Calculated properties

GaInN$_4$Sc$_2$ (Ima2, No. 46) was studied in r2SCAN meta-GGA, where its unit-cell volume equals 447.9 Å³ and its number of atoms in the cell equals 32.

CsHMoO$_9$Sb$_2$ (P2$_1$/c, No. 14) was studied in PET-OMat-S (machine-learned potential), where its unit-cell volume (56 atoms) equals 949.7 Å³.

Within DFT (PBEsol), Ti2Co (I4/mcm) is found to have a unit-cell volume of 172.1 Å³ and a number of formula units Z of 4.

AgBiSe$_4$Si (P1, No. 1) was studied in DFT (PBEsol), where its unit-cell volume equals 558.9 Å³ and its number of atoms in the cell equals 21.

β-Ga2O3 (C2/m) was studied in SevenNet-0 (machine-learned potential), where its unit-cell volume (20 atoms) equals 219.2 Å³.

Within WC, Ir$_2$Nb$_3$V$_3$ (R32, No. 155) is found to have a unit-cell volume (hexagonal axes) of 362.5 Å³ and a number of formula units Z of 3.

Ga$_3$Mn$_2$ (P4/m, No. 83) was studied in r2SCAN meta-GGA, where its unit-cell volume (10 atoms) equals 144.6 Å³.

Within r2SCAN meta-GGA, BaClPSr (R3m, No. 160) is found to have a unit-cell volume (hexagonal axes, 12 atoms) of 393.4 Å³ and a volume per atom of 32.78 Å³.

Within PET-OMat-S (machine-learned potential), CdCl$_8$HgPdRb$_2$ (Cm, No. 8) is found to have a unit-cell volume of 796.8 Å³ and a number of formula units Z of 2.

Nb6Mo (C2/m) was studied in HSE06 hybrid DFT, where its unit-cell volume (14 atoms) equals 244.0 Å³.

Within rVV10, Kr (Fm-3m) is found to have a unit-cell volume of 168.6 Å³ and a number of atoms in the cell of 4.

Within DFT (PBEsol), CuNi$_2$ (I4$_1$/amd, No. 141) is found to have a unit-cell volume (Z = 8) of 255.6 Å³.